{"formula": "ordered Sn0.25Si0.25Ge0.5", "sg": "Pmn21, No. 31", "xc": "GFN1-xTB (tight binding)", "cell volume V [Å³]": 204.4, "number of atoms in the cell": 8}
{"formula": "SrAg5Bi3", "sg": "P1, No. 1", "xc": "r²SCAN", "conventional cell volume [Å³]": 1879, "number of atoms in the cell": 72}
{"formula": "HfTi3Se8", "sg": "C2/m, No. 12", "xc": "r²SCAN", "unit-cell volume [Å³]": 545.1, "number of formula units Z": 2}
{"formula": "LiAlC", "sg": "F-43m, No. 216", "xc": "r²SCAN", "unit cell volume [Å³]": 117.1, "number of formula units Z": 4, "volume per atom [Å³]": 9.760}
{"formula": "NbCo2Al4", "sg": "R-3m, No. 166", "xc": "r²SCAN", "conventional cell volume (hexagonal axes) [Å³]": 295.5, "number of atoms in the cell": 21}
{"formula": "sodium yttrium tetrafluoride (NaYF4)", "sg": "R-3m, No. 166", "xc": "GGA-PBE", "unit cell volume (hexagonal axes) [Å³]": 257.7, "number of atoms in the cell": 18, "volume per atom [Å³]": 14.32}
{"formula": "InGa3As4", "sg": "P-43m, No. 215", "xc": "r2SCAN+D4", "unit cell volume [Å³]": 190.7, "number of formula units Z": 1}
{"formula": "Sr3Ti2HfO9", "sg": "P-3m1", "xc": "MACE-MPA-0 (machine-learned potential)", "cell volume V (15 atoms) [Å³]": 193.3}
{"formula": "Zr4Ta4Ag3Au", "sg": "I4mm, No. 107", "xc": "PET-OMAD-S (machine-learned potential)", "unit cell volume [Å³]": 447.4, "number of formula units Z": 2, "volume per atom [Å³]": 18.64}
{"formula": "BiCu3S3", "sg": "P212121", "xc": "r²SCAN", "volume of the unit cell (Z = 4) [Å³]": 538.4}
{"formula": "Ba6Se4S", "sg": "C2/m, No. 12", "xc": "GGA-PBEsol", "volume of the conventional unit cell (Z = 2) [Å³]": 826.6}
{"formula": "Hg5ZnP2BiAs", "sg": "Amm2", "xc": "GGA-PBE", "volume of the conventional unit cell [Å³]": 544.0, "number of formula units Z": 2}
{"formula": "Cr2H(NH2)5", "sg": "P1, No. 1", "xc": "r²SCAN", "conventional cell volume (18 atoms) [Å³]": 157.3}
{"formula": "Ba3Ge2Si2", "sg": "Immm, No. 71", "xc": "r²SCAN", "unit cell volume [Å³]": 410.9, "number of formula units Z": 2}
{"formula": "GaAt3", "sg": "C2/m", "xc": "r2SCAN+D3(BJ)", "conventional cell volume (16 atoms) [Å³]": 629.8}
{"formula": "HfWN2", "sg": "P-3m1", "xc": "GGA-PBE", "volume of the unit cell [Å³]": 43.69, "number of formula units Z": 1}
{"formula": "RhGa2", "sg": "P4/mmm, No. 123", "xc": "GGA-PBEsol", "unit-cell volume (3 atoms) [Å³]": 50.29}
{"formula": "Au4In3Sb", "sg": "Pmm2, No. 25", "xc": "GGA-PBEsol", "unit cell volume [Å³]": 167.4, "number of atoms in the cell": 8}
{"formula": "Fe14CoNi", "sg": "I4/mmm, No. 139", "xc": "MEAM (force field)", "cell volume V (Z = 2) [Å³]": 373.8}
{"formula": "SbAsS2F2", "sg": "Pmn21, No. 31", "xc": "SevenNet-l3i5+D3(BJ) (machine-learned potential)", "remark": "doubtful: it relaxed to a cell whose proportions differ from the given one's by over 8%", "unit cell volume (Z = 2) [Å³]": 209.5}
{"formula": "SmZn2Al2", "sg": "I4/mmm, No. 139", "xc": "GGA-PBE", "unit cell volume [Å³]": 189.6, "number of atoms in the cell": 10}
{"formula": "Ba3SiSe", "sg": "Imma, No. 74", "xc": "HSE06", "volume of the unit cell (20 atoms) [Å³]": 867.9}
{"formula": "VTaC2", "sg": "R-3m, No. 166", "xc": "GGA-PBE", "volume of the unit cell (hexagonal axes, 12 atoms) [Å³]": 122.4, "volume per atom [Å³]": 10.20}
{"formula": "dicalcium stannate (Ca2SnO4)", "sg": "Pbca, No. 61", "xc": "r²SCAN", "unit cell volume (28 atoms) [Å³]": 378.8}